Calculated properties

Compound  Space group  Method  Result
Bi₃In₃Se₈  R3̄m, rhombohedral  r2SCAN+rVV10  spectral width of the hyperbolic region 0.00 eV; CIELAB chroma 3; L* 67; a* -1; color coordinate b* -3; smallest principal value of ħω_p 2.17 eV
Ti3MnC2  P63/mmc  r2SCAN meta-GGA  maximum local magnetic moment 3.89 μ_B; spontaneous magnetization 0.00 T; magnitude of the spin polarization at the Fermi level 0.00 %; lowest energy among non-FM spin configurations, referenced to FM -27 meV per magnetic atom
AgGaSn  Cm  HSE06 hybrid DFT  calculated electronic band gap 0.00 eV
Rb2NaInH6  Fm-3m  HSE06 hybrid DFT  calculated smallest direct gap 2.60 eV; calculated energy gap including spin-orbit interaction 2.19 eV